With r2SCAN+rVV10, we obtain for AgCuSb2Se4 (space group C2) (at 300 K) a cubic force at classical thermal amplitudes (% of harmonic) of 26, a Γ$_{4ph}$ as a percentage of Γ$_{total}$ for heat-carrying phonons of 14 and a 100 × κ$_C$/(κ$_P$ + κ$_C$) of 30. With r2SCAN+rVV10, we obtain for a hexagonal NbSe$_2$(0001)/scheelite-type HfGeO$_4$(112) junction (remark: this method failed a lab check: work of separation) a work of separation W$_{sep}$ of 0.45 J m⁻². With DFT-r2SCAN, we obtain for La2Cu3Zn4Ga (space group P-4m2) an elastic modulus c$_{11}$ of 127 GPa, an elastic modulus c$_{12}$ of 39.8 GPa, an elastic modulus c$_{13}$ of 80.2 GPa, an elastic modulus c$_{33}$ of 91.9 GPa, an elastic modulus c$_{44}$ of 21.4 GPa and an elastic modulus c$_{66}$ of -0.2 GPa. Calculations on K2H2Te (space group C2/c) with DFT-HSE06 yield a min. optical phonon freq. at Γ (imag. as negative) of -26.88 cm-1. Calculations on Al$_4$Ti (space group I4/m) with DFT-PBEsol yield a bulk resistivity at room temperature of 32.7 μΩ cm. With r2SCAN+rVV10, we obtain for SnCs$_2$IBr$_3$ (space group I4mm) an electron effective mass m* of 0.27 mₑ. With DFT-r2SCAN, we obtain for Ru$_3$UB$_2$ (space group P6/mmm) a magnitude of the B quadrupole coupling constant of 0.083 MHz and a highest-frequency B NQR line of 0.041 MHz. With DFT-r2SCAN, we obtain for TcCeAsN (space group P4/nmm) a magnitude of the As quadrupole coupling constant of 29.8 MHz, a highest-frequency As NQR line of 14.9 MHz, an electric field gradient V$_{zz}$ at N of 0.57 ×10²¹ V/m², a N-site field-gradient asymmetry parameter of 0.00, a magnitude of the N quadrupole coupling constant of 0.281 MHz and a highest-frequency N NQR line of 0.211 MHz.